Task: estimate the rev-vdW-DF2 result for Hf₂VS₄Te₂ [C2/m].
Answer: unit-cell volume (Z = 2) 438.0 Å³

Task: estimate the optB88-vdW result for CaPbTe2 [P4/mmm].
Answer: unit-cell volume 137.9 Å³ and number of atoms in the cell 4

Task: estimate the hybrid DFT (HSE06) result for UIr₃B₂ [P6/mmm].
Answer: unit-cell volume (6 atoms) 80.49 Å³

Q: What does PBE+U give for K₂CoAs₂O₇ [P4̄2₁m]?
A: The unit-cell volume is 411.4 Å³, the number of atoms in the cell is 24 and the volume per atom is 17.14 Å³.

Task: estimate the DFT (r2SCAN) result for NiPd₈Pt₂ [C2/m].
Answer: unit-cell volume 323.6 Å³ and number of formula units Z 2

Task: estimate the r2SCAN+rVV10 result for K₂NbP₂ [Ibam].
Answer: unit-cell volume (20 atoms) 589.2 Å³

Q: What does PET-OMat-S (machine-learned potential) give for Ti₃Mn₃InAs [Amm2]?
A: The unit-cell volume (Z = 2) is 245.8 Å³ and the volume per atom is 15.36 Å³.

Task: estimate the AM05 result for ZrAu₃ [P6₃/mmc].
Answer: unit-cell volume 144.5 Å³ and number of atoms in the cell 8

Task: estimate the DFT (r2SCAN) result for TiNb [Cmmm].
Answer: unit-cell volume (Z = 2) 71.12 Å³

Q: What does PET-OMAD-S (machine-learned potential) give for InAl₂As₃ [P3m1]?
A: The unit-cell volume is 147.6 Å³ and the number of formula units Z is 1.

Task: estimate the r2SCAN+rVV10 result for ReSeS [F4̄3m].
Answer: unit-cell volume (Z = 16) 898.1 Å³

Q: What does DFT (r2SCAN) give for Sc2MgH6 [P-3m1]?
A: The unit-cell volume is 80.46 Å³ and the number of atoms in the cell is 9.

Q: What does HSE06+D3 give for WTe₂ [P6₃/mmc]?
A: The unit-cell volume (Z = 2) is 137.9 Å³.

Q: What does rev-vdW-DF2 give for CuP₂VS₆ [P2/c] (remark: not the ground state)?
A: The unit-cell volume is 375.4 Å³ and the number of formula units Z is 2.

Task: estimate the r2SCAN+rVV10 result for Ra2Ca(O2)3 [C2/c].
Answer: unit-cell volume (Z = 4) 574.2 Å³

Task: estimate the MACE-MPA-0 (machine-learned potential) result for InAlSbAs [Pmn2₁].
Answer: unit-cell volume 231.7 Å³ and number of atoms in the cell 8